Calculated properties

[HSE06 hybrid DFT] cubic germanium monotelluride in #225: HSE06 Fermi surface complexity factor for electrons = 5.6, HSE06 electron effective mass along the lightest direction = 0.09 m0, HSE06 conduction-band effective mass in the heavy-mass direction = 0.09 m0, HSE06 minimum direct CB1–CB2 splitting near the CBM = 0.15 eV, assured electron complexity factor (HSE06) = 5.6, assured electron DOS mass m_de calculated with the HSE06 hybrid functional = 0.29 m0
[HSE06 hybrid DFT] CuGaGeS4 in I-4: HSE06 Fermi surface complexity factor for electrons = 1.2, HSE06 electron effective mass along the lightest direction = 0.33 m0, HSE06 conduction-band effective mass in the heavy-mass direction = 0.41 m0, HSE06 minimum direct CB1–CB2 splitting near the CBM = 0.70 eV, assured electron complexity factor (HSE06) = 0.9, assured electron DOS mass m_de calculated with the HSE06 hybrid functional = 0.29 m0